Simulation summary

HSE06 + spin-orbit coupling run on Sn2CsBr5 (I4/mcm), conduction-band electrons finished: S (300 K, doping 1e+18 cm⁻³) = -481 μV K⁻¹, S (300 K, doping 1e+19 cm⁻³) = -283 μV K⁻¹, S (300 K, doping 1e+20 cm⁻³) = -96 μV K⁻¹, S (300 K, doping 1e+21 cm⁻³) = -59 μV K⁻¹
DFT-HSE06 run on PrBO3 (praseodymium borate) (Pnma), conduction-band electrons finished: S (300 K, doping 1e+18 cm⁻³) = -650 μV K⁻¹, S (300 K, doping 1e+19 cm⁻³) = -452 μV K⁻¹, S (300 K, doping 1e+20 cm⁻³) = -259 μV K⁻¹, S (300 K, doping 1e+21 cm⁻³) = -92 μV K⁻¹
HSE06 + spin-orbit coupling run on Li2CdGeO4 (Pmn21), electrons finished: S (300 K, doping 1e+18 cm⁻³) = -368 μV K⁻¹, S (300 K, doping 1e+19 cm⁻³) = -181 μV K⁻¹, S (300 K, doping 1e+20 cm⁻³) = -53 μV K⁻¹
HSE06 + spin-orbit coupling run on PdBaTe (I4_1md), mobile holes (h⁺) finished: S (300 K, doping 1e+18 cm⁻³) = 526 μV K⁻¹, S (300 K, doping 1e+21 cm⁻³) = 54 μV K⁻¹
HSE06 + spin-orbit coupling run on Sr2Ca(AsO4)2 (R-3m), holes finished: S (300 K, doping 1e+18 cm⁻³) = 716 μV K⁻¹, S (300 K, doping 1e+19 cm⁻³) = 518 μV K⁻¹, S (300 K, doping 1e+20 cm⁻³) = 323 μV K⁻¹, S (300 K, doping 1e+21 cm⁻³) = 147 μV K⁻¹
HSE06 + spin-orbit coupling run on SnAlInF6 (Cm), conduction-band electrons finished: S (300 K, doping 1e+18 cm⁻³) = -525 μV K⁻¹, S (300 K, doping 1e+19 cm⁻³) = -329 μV K⁻¹, S (300 K, doping 1e+20 cm⁻³) = -153 μV K⁻¹, S (300 K, doping 1e+21 cm⁻³) = -67 μV K⁻¹
r²SCAN + spin-orbit coupling run on Au2PdF6 (P-1), mobile holes (h⁺) (remark: The undoped crystal's own electrons and holes change the coefficient by 10 μV/K or more up to 10²⁰ per cm³ at 600 K and up to 10²¹ at 900 K, and the second set's often at heavier doping and lower temperature too. Those values, of which some even have their sign reversed, hang on the gap, and on giving electrons and holes the same relaxation time. r2SCAN usually makes a gap too narrow. HSE06 gives these bands a gap of 1.90 eV; The holes are so heavy that they may hop rather than move in bands, which the calculation assumes) finished: S (300 K, doping 1e+18 cm⁻³) = 726 μV K⁻¹, S (300 K, doping 1e+19 cm⁻³) = 530 μV K⁻¹, S (300 K, doping 1e+20 cm⁻³) = 335 μV K⁻¹, S (300 K, doping 1e+21 cm⁻³) = 162 μV K⁻¹
r²SCAN + spin-orbit coupling run on SrBa2SeO6 (Fm-3m), conduction-band electrons finished: S (300 K, doping 1e+18 cm⁻³) = -413 μV K⁻¹, S (300 K, doping 1e+19 cm⁻³) = -222 μV K⁻¹, S (300 K, doping 1e+20 cm⁻³) = -83 μV K⁻¹, S (300 K, doping 1e+21 cm⁻³) = -49 μV K⁻¹
HSE06 + spin-orbit coupling run on SrMg5Bi4 (P-3m1), holes finished: S (300 K, doping 1e+19 cm⁻³) = 36 μV K⁻¹, S (300 K, doping 1e+20 cm⁻³) = 69 μV K⁻¹
r²SCAN + spin-orbit coupling run on Bi3O2Se3 (I4/mmm), conduction-band electrons (remark: The undoped crystal's own electrons and holes change the coefficient by 10 μV/K or more up to 10¹⁸ per cm³ at 300 K, up to 10¹⁹ at 600 K and up to 10²⁰ at 900 K, and the second set's often at heavier doping and lower temperature too. Those values hang on the gap, and on giving electrons and holes the same relaxation time. r2SCAN usually makes a gap too narrow) finished: S (300 K, doping 1e+18 cm⁻³) = -261 μV K⁻¹, S (300 K, doping 1e+19 cm⁻³) = -202 μV K⁻¹, S (300 K, doping 1e+20 cm⁻³) = -51 μV K⁻¹
r²SCAN + spin-orbit coupling run on Bi2O3 (bismuth oxide) (P2_1/c), conduction-band electrons finished: S (300 K, doping 1e+18 cm⁻³) = -634 μV K⁻¹, S (300 K, doping 1e+19 cm⁻³) = -436 μV K⁻¹, S (300 K, doping 1e+20 cm⁻³) = -243 μV K⁻¹, S (300 K, doping 1e+21 cm⁻³) = -73 μV K⁻¹
DFT-HSE06 run on LiErGe (P-62m), electrons finished: S (300 K, doping 1e+18 cm⁻³) = -31 μV K⁻¹, S (300 K, doping 1e+19 cm⁻³) = -32 μV K⁻¹, S (300 K, doping 1e+20 cm⁻³) = -35 μV K⁻¹, S (300 K, doping 1e+21 cm⁻³) = -13 μV K⁻¹
r²SCAN + spin-orbit coupling run on InMg2SbO6 (R3), conduction-band electrons finished: S (300 K, doping 1e+18 cm⁻³) = -352 μV K⁻¹, S (300 K, doping 1e+19 cm⁻³) = -167 μV K⁻¹, S (300 K, doping 1e+20 cm⁻³) = -48 μV K⁻¹
r²SCAN+U + spin-orbit coupling run on hexagonal SrNiO3 (P63/mmc), electrons finished: S (300 K, doping 1e+18 cm⁻³) = -703 μV K⁻¹, S (300 K, doping 1e+19 cm⁻³) = -504 μV K⁻¹, S (300 K, doping 1e+20 cm⁻³) = -308 μV K⁻¹, S (300 K, doping 1e+21 cm⁻³) = -129 μV K⁻¹
r²SCAN + spin-orbit coupling run on Ba4B2ON4 (Cmce), mobile holes (h⁺) finished: S (300 K, doping 1e+18 cm⁻³) = 661 μV K⁻¹, S (300 K, doping 1e+19 cm⁻³) = 462 μV K⁻¹, S (300 K, doping 1e+20 cm⁻³) = 264 μV K⁻¹, S (300 K, doping 1e+21 cm⁻³) = 75 μV K⁻¹
r²SCAN + spin-orbit coupling run on AgZnGaTe3 (Cm), electrons (remark: The undoped crystal's own electrons and holes change the coefficient by 10 μV/K or more up to 10¹⁸ per cm³ at 600 K and up to 10¹⁹ at 900 K, and the second set's often at heavier doping and lower temperature too. Those values hang on the gap, and on giving electrons and holes the same relaxation time. r2SCAN usually makes a gap too narrow. HSE06 gives these bands a gap of 0.83 eV) finished: S (300 K, doping 1e+18 cm⁻³) = -233 μV K⁻¹, S (300 K, doping 1e+19 cm⁻³) = -136 μV K⁻¹, S (300 K, doping 1e+20 cm⁻³) = -69 μV K⁻¹
HSE06 + spin-orbit coupling run on CsCl-type AgLi, conduction-band electrons finished: S (300 K, doping 1e+18 cm⁻³) = -2 μV K⁻¹, S (300 K, doping 1e+19 cm⁻³) = -2 μV K⁻¹, S (300 K, doping 1e+20 cm⁻³) = -2 μV K⁻¹, S (300 K, doping 1e+21 cm⁻³) = -3 μV K⁻¹
HSE06 + spin-orbit coupling run on Pt3Mg2O8 (C2/m), conduction-band electrons finished: S (300 K, doping 1e+18 cm⁻³) = -667 μV K⁻¹, S (300 K, doping 1e+19 cm⁻³) = -469 μV K⁻¹, S (300 K, doping 1e+20 cm⁻³) = -277 μV K⁻¹, S (300 K, doping 1e+21 cm⁻³) = -109 μV K⁻¹
r²SCAN + spin-orbit coupling run on Ti2SrBa2O7 (I4/mmm), conduction-band electrons finished: S (300 K, doping 1e+18 cm⁻³) = -520 μV K⁻¹, S (300 K, doping 1e+19 cm⁻³) = -323 μV K⁻¹, S (300 K, doping 1e+20 cm⁻³) = -142 μV K⁻¹, S (300 K, doping 1e+21 cm⁻³) = -28 μV K⁻¹
r²SCAN + spin-orbit coupling run on Cs3HSe2O8 (C2/m), mobile holes (h⁺) (remark: The holes are so heavy that they may hop rather than move in bands, which the calculation assumes) finished: S (300 K, doping 1e+18 cm⁻³) = 783 μV K⁻¹, S (300 K, doping 1e+19 cm⁻³) = 584 μV K⁻¹, S (300 K, doping 1e+20 cm⁻³) = 386 μV K⁻¹, S (300 K, doping 1e+21 cm⁻³) = 190 μV K⁻¹
HSE06 + spin-orbit coupling run on Ba2Sb2O2Se3 (C2/m), mobile holes (h⁺) finished: S (300 K, doping 1e+18 cm⁻³) = 473 μV K⁻¹, S (300 K, doping 1e+19 cm⁻³) = 282 μV K⁻¹, S (300 K, doping 1e+20 cm⁻³) = 128 μV K⁻¹, S (300 K, doping 1e+21 cm⁻³) = 39 μV K⁻¹
r²SCAN + spin-orbit coupling run on Zr2TeS3 (C2/m), conduction-band electrons (remark: The undoped crystal's own electrons and holes change the coefficient by 10 μV/K or more up to 10¹⁹ per cm³ at 300 K, up to 10²⁰ at 600 K and up to 10²¹ at 900 K, and the second set's often at heavier doping and lower temperature too. Those values, of which some even have their sign reversed, hang on the gap, and on giving electrons and holes the same relaxation time. r2SCAN usually makes a gap too narrow. HSE06 gives these bands a gap of 0.39 eV) finished: S (300 K, doping 1e+18 cm⁻³) = 108 μV K⁻¹, S (300 K, doping 1e+19 cm⁻³) = -131 μV K⁻¹, S (300 K, doping 1e+20 cm⁻³) = -193 μV K⁻¹, S (300 K, doping 1e+21 cm⁻³) = -77 μV K⁻¹
HSE06 + spin-orbit coupling run on Y3ONS2 (C2/m), mobile holes (h⁺) finished: S (300 K, doping 1e+18 cm⁻³) = 547 μV K⁻¹, S (300 K, doping 1e+19 cm⁻³) = 350 μV K⁻¹, S (300 K, doping 1e+20 cm⁻³) = 162 μV K⁻¹, S (300 K, doping 1e+21 cm⁻³) = 45 μV K⁻¹
HSE06 + spin-orbit coupling run on SrS2 (strontium disulfide) (I4/mcm), conduction-band electrons finished: S (300 K, doping 1e+18 cm⁻³) = -577 μV K⁻¹, S (300 K, doping 1e+19 cm⁻³) = -380 μV K⁻¹, S (300 K, doping 1e+20 cm⁻³) = -194 μV K⁻¹, S (300 K, doping 1e+21 cm⁻³) = -69 μV K⁻¹
HSE06 + spin-orbit coupling run on Cu2HgGeSe3S (Cm), electrons finished: S (300 K, doping 1e+18 cm⁻³) = -196 μV K⁻¹, S (300 K, doping 1e+19 cm⁻³) = -63 μV K⁻¹, S (300 K, doping 1e+20 cm⁻³) = -38 μV K⁻¹
HSE06 + spin-orbit coupling run on delafossite CuYO2 (R-3m), mobile holes (h⁺) finished: S (300 K, doping 1e+18 cm⁻³) = 756 μV K⁻¹, S (300 K, doping 1e+19 cm⁻³) = 558 μV K⁻¹, S (300 K, doping 1e+20 cm⁻³) = 360 μV K⁻¹, S (300 K, doping 1e+21 cm⁻³) = 166 μV K⁻¹
r²SCAN + spin-orbit coupling run on CuBaSeF (P4/nmm), mobile holes (h⁺) finished: S (300 K, doping 1e+18 cm⁻³) = 571 μV K⁻¹, S (300 K, doping 1e+19 cm⁻³) = 374 μV K⁻¹, S (300 K, doping 1e+20 cm⁻³) = 191 μV K⁻¹, S (300 K, doping 1e+21 cm⁻³) = 61 μV K⁻¹
DFT-HSE06 run on CuErBaS3 (Cmcm), conduction-band electrons finished: S (300 K, doping 1e+18 cm⁻³) = -420 μV K⁻¹, S (300 K, doping 1e+19 cm⁻³) = -228 μV K⁻¹, S (300 K, doping 1e+20 cm⁻³) = -78 μV K⁻¹
HSE06 + spin-orbit coupling run on melilite-type Be2Y2GeO7, mobile holes (h⁺) finished: S (300 K, doping 1e+18 cm⁻³) = 767 μV K⁻¹, S (300 K, doping 1e+19 cm⁻³) = 569 μV K⁻¹, S (300 K, doping 1e+20 cm⁻³) = 374 μV K⁻¹, S (300 K, doping 1e+21 cm⁻³) = 191 μV K⁻¹
HSE06 + spin-orbit coupling run on stannite-type InZn2CuSe4, conduction-band electrons finished: S (300 K, doping 1e+18 cm⁻³) = -226 μV K⁻¹, S (300 K, doping 1e+19 cm⁻³) = -78 μV K⁻¹, S (300 K, doping 1e+20 cm⁻³) = -22 μV K⁻¹
HSE06 + spin-orbit coupling run on SiO2 (C2221), holes finished: S (300 K, doping 1e+18 cm⁻³) = 695 μV K⁻¹, S (300 K, doping 1e+19 cm⁻³) = 496 μV K⁻¹, S (300 K, doping 1e+20 cm⁻³) = 298 μV K⁻¹, S (300 K, doping 1e+21 cm⁻³) = 109 μV K⁻¹
HSE06 + spin-orbit coupling run on HfBa4O6 (R-3c), conduction-band electrons finished: S (300 K, doping 1e+18 cm⁻³) = -648 μV K⁻¹, S (300 K, doping 1e+19 cm⁻³) = -450 μV K⁻¹, S (300 K, doping 1e+20 cm⁻³) = -256 μV K⁻¹, S (300 K, doping 1e+21 cm⁻³) = -90 μV K⁻¹